Computed values

Task: estimate the DFT (r2SCAN) result for the (130) surface of Zr7N8 (Cmcm).
Answer: work function 2.31 eV

Q: What does DFT (r2SCAN) give for the h-ZrRuAs(10-10) surface (terminated by a half layer of Ru, with As beneath)?
A: The work function is 3.90 eV.

Q: What does r²SCAN+SOC give for the Ag3 Pt1(11-20) surface (R-3m) (t_film = 5.6 Å)?
A: The work function is 4.23 eV.

Q: What does r²SCAN+rVV10 give for the rock salt LaTe(111) surface (Te-terminated, with La beneath)?
A: The work function is 5.15 eV.

Task: estimate the hybrid DFT (HSE06) result for the Ca1 In2 La1 Rh4(11-20) surface (P-6m2) (t_film = 6.8 Å).
Answer: work function 3.50 eV

Q: What does hybrid DFT (HSE06) give for the Al1 N1 Ni1 Sc1(100) surface (P4/nmm) (t_film = 6.6 Å)?
A: The work function is 3.65 eV.

Task: estimate the DFT (r2SCAN) result for the (211) surface of NiS (Fm-3m).
Answer: work function 5.81 eV

Q: What does DFT (r2SCAN) give for the C1 Dy1 Ru2 Si1(100) surface (Cmcm) (C1 Dy1 Ru2 Si1-terminated, with C1 Dy1 Ru2 Si1 beneath)?
A: The work function is 4.10 eV.

Task: estimate the DFT (r2SCAN) result for the (100) surface of A-site-ordered perovskite YCu3Mn4O12 (Im-3) (ending in 2 O over 2 O and 4 Mn).
Answer: work function 5.90 eV

Q: What does DFT (r2SCAN) give for the In3 Ni2(11-20) surface (P-3m1) (In3 Ni2-terminated, with In3 Ni2 beneath)?
A: The work function is 4.48 eV.

Task: estimate the DFT (r2SCAN) result for the Si1 V2(100) surface (Pnma) (Si-terminated, with V beneath).
Answer: work function 4.68 eV

Task: estimate the r²SCAN+rVV10 result for the (100) surface of Ni2GaGe2 (Pmmn) (8.0 Å film).
Answer: work function 4.75 eV